Computed values

With r2SCAN, we obtain for Zr2ZnAl (Cmmm) an unscreened plasma frequency of 4.01 eV, a v_F,rms of 4.02 ×10⁵ m/s, a product of electrical resistivity ρ and carrier mean free path λ of 13.4 ×10⁻¹⁶ Ω m², a minimum plasma frequency of 2.92 eV, a plasma frequency along the direction where it is highest of 4.68 eV and a best-axis ρλ of 10.0 ×10⁻¹⁶ Ω m². Calculations on Sc5Ir4Ag (P4/mmm) with r2SCAN yield an unscreened plasma frequency of 3.65 eV, a v_F,rms of 5.80 ×10⁵ m/s, a product of electrical resistivity ρ and carrier mean free path λ of 23.5 ×10⁻¹⁶ Ω m², a minimum plasma frequency of 3.49 eV, a plasma frequency along the direction where it is highest of 3.73 eV and a best-axis ρλ of 22.8 ×10⁻¹⁶ Ω m². Calculations on TmOsB2 (Pnma) with r2SCAN yield an unscreened plasma frequency of 1.94 eV, a v_F,rms of 2.25 ×10⁵ m/s, a product of electrical resistivity ρ and carrier mean free path λ of 31.8 ×10⁻¹⁶ Ω m², a minimum plasma frequency of 1.77 eV, a plasma frequency along the direction where it is highest of 2.07 eV and a best-axis ρλ of 29.0 ×10⁻¹⁶ Ω m². Calculations on Ta3AsTe3 (P63/m) with r2SCAN yield an unscreened plasma frequency of 1.74 eV, a v_F,rms of 3.47 ×10⁵ m/s, a product of electrical resistivity ρ and carrier mean free path λ of 57.9 ×10⁻¹⁶ Ω m², a minimum plasma frequency of 1.42 eV, a plasma frequency along the direction where it is highest of 2.25 eV and a best-axis ρλ of 34.5 ×10⁻¹⁶ Ω m². With r²SCAN+U, we obtain for CaLaFe2O6 (Pmn21) an unscreened plasma frequency of 2.51 eV, a v_F,rms of 4.78 ×10⁵ m/s, a product of electrical resistivity ρ and carrier mean free path λ of 39.0 ×10⁻¹⁶ Ω m², a minimum plasma frequency of 2.44 eV, a plasma frequency along the direction where it is highest of 2.60 eV and a best-axis ρλ of 36.7 ×10⁻¹⁶ Ω m². With r2SCAN, we obtain for La3Sc7Pt4 (C2/m) an unscreened plasma frequency of 2.02 eV, a v_F,rms of 1.88 ×10⁵ m/s, a product of electrical resistivity ρ and carrier mean free path λ of 24.5 ×10⁻¹⁶ Ω m², a minimum plasma frequency of 1.79 eV, a plasma frequency along the direction where it is highest of 2.40 eV and a best-axis ρλ of 18.3 ×10⁻¹⁶ Ω m². With r2SCAN, we obtain for Mg2PtCu (Fm-3m) an unscreened plasma frequency of 7.79 eV, a v_F,rms of 10.8 ×10⁵ m/s and a product of electrical resistivity ρ and carrier mean free path λ of 8.91 ×10⁻¹⁶ Ω m². Calculations on HfTi2NbC4 (P2/m) with r2SCAN yield an unscreened plasma frequency of 5.13 eV, a v_F,rms of 7.10 ×10⁵ m/s, a product of electrical resistivity ρ and carrier mean free path λ of 13.4 ×10⁻¹⁶ Ω m², a minimum plasma frequency of 5.05 eV, a plasma frequency along the direction where it is highest of 5.24 eV and a best-axis ρλ of 12.9 ×10⁻¹⁶ Ω m². With r2SCAN, we obtain for V6MnGa (Amm2) an unscreened plasma frequency of 3.02 eV, a v_F,rms of 2.25 ×10⁵ m/s, a product of electrical resistivity ρ and carrier mean free path λ of 13.4 ×10⁻¹⁶ Ω m², a minimum plasma frequency of 2.75 eV, a plasma frequency along the direction where it is highest of 3.40 eV and a best-axis ρλ of 11.0 ×10⁻¹⁶ Ω m². Calculations on Ca2Pd4Ga5 (Fmmm) with r2SCAN yield an unscreened plasma frequency of 4.30 eV, a v_F,rms of 5.75 ×10⁵ m/s, a product of electrical resistivity ρ and carrier mean free path λ of 16.5 ×10⁻¹⁶ Ω m², a minimum plasma frequency of 3.79 eV, a plasma frequency along the direction where it is highest of 4.58 eV and a best-axis ρλ of 15.0 ×10⁻¹⁶ Ω m². Calculations on TiNbAl2 (I-4m2) with r2SCAN yield an unscreened plasma frequency of 3.95 eV, a v_F,rms of 3.82 ×10⁵ m/s, a product of electrical resistivity ρ and carrier mean free path λ of 13.4 ×10⁻¹⁶ Ω m², a minimum plasma frequency of 3.63 eV, a plasma frequency along the direction where it is highest of 4.51 eV and a best-axis ρλ of 10.9 ×10⁻¹⁶ Ω m². With r2SCAN, we obtain for Sr2AgGa7 (P-4m2) an unscreened plasma frequency of 4.49 eV, a v_F,rms of 7.26 ×10⁵ m/s, a product of electrical resistivity ρ and carrier mean free path λ of 19.1 ×10⁻¹⁶ Ω m², a minimum plasma frequency of 3.08 eV, a plasma frequency along the direction where it is highest of 5.05 eV and a best-axis ρλ of 15.6 ×10⁻¹⁶ Ω m². With r2SCAN, we obtain for Hf2CuIn (I4/mmm) an unscreened plasma frequency of 2.40 eV, a v_F,rms of 2.81 ×10⁵ m/s, a product of electrical resistivity ρ and carrier mean free path λ of 26.7 ×10⁻¹⁶ Ω m², a minimum plasma frequency of 2.32 eV, a plasma frequency along the direction where it is highest of 2.55 eV and a best-axis ρλ of 23.2 ×10⁻¹⁶ Ω m². Calculations on V6InSi (Pm-3) with r2SCAN yield an unscreened plasma frequency of 2.08 eV, a v_F,rms of 1.29 ×10⁵ m/s and a product of electrical resistivity ρ and carrier mean free path λ of 16.8 ×10⁻¹⁶ Ω m². With r2SCAN, we obtain for IrSnAs (P21/c) an unscreened plasma frequency of 3.28 eV, a v_F,rms of 4.72 ×10⁵ m/s, a product of electrical resistivity ρ and carrier mean free path λ of 23.6 ×10⁻¹⁶ Ω m², a minimum plasma frequency of 2.51 eV, a plasma frequency along the direction where it is highest of 3.96 eV and a best-axis ρλ of 16.7 ×10⁻¹⁶ Ω m². With r²SCAN+rVV10, we obtain for La4Sb2AsTe (P2/m) an unscreened plasma frequency of 3.11 eV, a v_F,rms of 6.58 ×10⁵ m/s, a product of electrical resistivity ρ and carrier mean free path λ of 33.6 ×10⁻¹⁶ Ω m², a minimum plasma frequency of 3.04 eV, a plasma frequency along the direction where it is highest of 3.15 eV and a best-axis ρλ of 32.5 ×10⁻¹⁶ Ω m². With r2SCAN, we obtain for Cs2Ce4Cu4S9 (C2/m) an unscreened plasma frequency of 0.41 eV, a v_F,rms of 0.88 ×10⁵ m/s, a product of electrical resistivity ρ and carrier mean free path λ of 495 ×10⁻¹⁶ Ω m², a minimum plasma frequency of 0.01 eV, a plasma frequency along the direction where it is highest of 0.59 eV and a best-axis ρλ of 230 ×10⁻¹⁶ Ω m². Calculations on Mg2Pd3Sn (R-3m) with r2SCAN yield an unscreened plasma frequency of 4.20 eV, a v_F,rms of 8.00 ×10⁵ m/s, a product of electrical resistivity ρ and carrier mean free path λ of 23.8 ×10⁻¹⁶ Ω m², a minimum plasma frequency of 3.12 eV, a plasma frequency along the direction where it is highest of 5.78 eV and a best-axis ρλ of 13.5 ×10⁻¹⁶ Ω m². Calculations on Ca2MgRh2 (P4/mbm) with r2SCAN yield an unscreened plasma frequency of 3.14 eV, a v_F,rms of 5.08 ×10⁵ m/s, a product of electrical resistivity ρ and carrier mean free path λ of 26.5 ×10⁻¹⁶ Ω m², a minimum plasma frequency of 3.11 eV, a plasma frequency along the direction where it is highest of 3.21 eV and a best-axis ρλ of 25.5 ×10⁻¹⁶ Ω m². With r2SCAN, we obtain for HfZrGe4 (Amm2) an unscreened plasma frequency of 3.67 eV, a v_F,rms of 5.87 ×10⁵ m/s, a product of electrical resistivity ρ and carrier mean free path λ of 23.7 ×10⁻¹⁶ Ω m², a minimum plasma frequency of 2.28 eV, a plasma frequency along the direction where it is highest of 4.24 eV and a best-axis ρλ of 17.6 ×10⁻¹⁶ Ω m². With r2SCAN, we obtain for Ta4W3Pd (Pmmm) an unscreened plasma frequency of 4.56 eV, a v_F,rms of 4.18 ×10⁵ m/s, a product of electrical resistivity ρ and carrier mean free path λ of 11.6 ×10⁻¹⁶ Ω m², a minimum plasma frequency of 4.38 eV, a plasma frequency along the direction where it is highest of 4.85 eV and a best-axis ρλ of 9.32 ×10⁻¹⁶ Ω m². With r²SCAN+rVV10, we obtain for Ba3Ag2Zn2P4 (P-3m1) an unscreened plasma frequency of 0.83 eV, a v_F,rms of 4.24 ×10⁵ m/s, a product of electrical resistivity ρ and carrier mean free path λ of 341 ×10⁻¹⁶ Ω m², a plasma frequency along the direction where it is highest of 1.02 eV and a best-axis ρλ of 228 ×10⁻¹⁶ Ω m². Calculations on Ni3FeSe4 (P-43m) with r2SCAN yield an unscreened plasma frequency of 2.83 eV, a v_F,rms of 3.40 ×10⁵ m/s, a product of electrical resistivity ρ and carrier mean free path λ of 21.6 ×10⁻¹⁶ Ω m² and a degree of transport spin polarisation of 85 %. Calculations on Sc6Bi3As2Te (C2/m) with r2SCAN yield an unscreened plasma frequency of 2.83 eV, a v_F,rms of 5.22 ×10⁵ m/s, a product of electrical resistivity ρ and carrier mean free path λ of 33.0 ×10⁻¹⁶ Ω m², a minimum plasma frequency of 2.59 eV, a plasma frequency along the direction where it is highest of 3.00 eV and a best-axis ρλ of 29.5 ×10⁻¹⁶ Ω m². With r2SCAN, we obtain for La2Ru2Ga (Cmce) an unscreened plasma frequency of 2.94 eV, a v_F,rms of 3.44 ×10⁵ m/s, a product of electrical resistivity ρ and carrier mean free path λ of 21.6 ×10⁻¹⁶ Ω m², a minimum plasma frequency of 2.76 eV, a plasma frequency along the direction where it is highest of 3.27 eV and a best-axis ρλ of 17.2 ×10⁻¹⁶ Ω m². With r2SCAN, we obtain for Y2Si3 (Cmcm) an unscreened plasma frequency of 3.39 eV, a v_F,rms of 4.95 ×10⁵ m/s, a product of electrical resistivity ρ and carrier mean free path λ of 23.0 ×10⁻¹⁶ Ω m², a minimum plasma frequency of 2.67 eV, a plasma frequency along the direction where it is highest of 4.42 eV and a best-axis ρλ of 13.9 ×10⁻¹⁶ Ω m². With r2SCAN, we obtain for Zr5Ru4Al (P4/mmm) an unscreened plasma frequency of 2.43 eV, a v_F,rms of 2.96 ×10⁵ m/s, a product of electrical resistivity ρ and carrier mean free path λ of 27.4 ×10⁻¹⁶ Ω m², a minimum plasma frequency of 1.78 eV, a plasma frequency along the direction where it is highest of 2.70 eV and a best-axis ρλ of 23.9 ×10⁻¹⁶ Ω m². With r2SCAN, we obtain for MgZn3 (P63/mmc) an unscreened plasma frequency of 6.49 eV, a v_F,rms of 10.2 ×10⁵ m/s, a product of electrical resistivity ρ and carrier mean free path λ of 12.9 ×10⁻¹⁶ Ω m², a minimum plasma frequency of 5.81 eV, a plasma frequency along the direction where it is highest of 6.80 eV and a best-axis ρλ of 12.5 ×10⁻¹⁶ Ω m². Calculations on PrRhSi2 (Cmcm) with r2SCAN yield an unscreened plasma frequency of 4.85 eV, a v_F,rms of 6.35 ×10⁵ m/s, a product of electrical resistivity ρ and carrier mean free path λ of 13.9 ×10⁻¹⁶ Ω m², a minimum plasma frequency of 2.94 eV, a plasma frequency along the direction where it is highest of 5.95 eV and a best-axis ρλ of 9.39 ×10⁻¹⁶ Ω m². With r2SCAN, we obtain for LaRuIn (Pnma) an unscreened plasma frequency of 2.87 eV, a v_F,rms of 3.87 ×10⁵ m/s, a product of electrical resistivity ρ and carrier mean free path λ of 24.6 ×10⁻¹⁶ Ω m², a minimum plasma frequency of 2.29 eV, a plasma frequency along the direction where it is highest of 3.13 eV and a best-axis ρλ of 19.4 ×10⁻¹⁶ Ω m². With r2SCAN, we obtain for Pa2AgAl3 (P63/mmc) an unscreened plasma frequency of 1.95 eV, a v_F,rms of 2.02 ×10⁵ m/s, a product of electrical resistivity ρ and carrier mean free path λ of 29.2 ×10⁻¹⁶ Ω m², a minimum plasma frequency of 1.94 eV, a plasma frequency along the direction where it is highest of 1.96 eV and a best-axis ρλ of 28.4 ×10⁻¹⁶ Ω m². With r2SCAN, we obtain for Ca3Al2Ge2 (C2/m) an unscreened plasma frequency of 3.05 eV, a v_F,rms of 5.35 ×10⁵ m/s, a product of electrical resistivity ρ and carrier mean free path λ of 29.3 ×10⁻¹⁶ Ω m², a minimum plasma frequency of 2.09 eV, a plasma frequency along the direction where it is highest of 3.82 eV and a best-axis ρλ of 19.8 ×10⁻¹⁶ Ω m².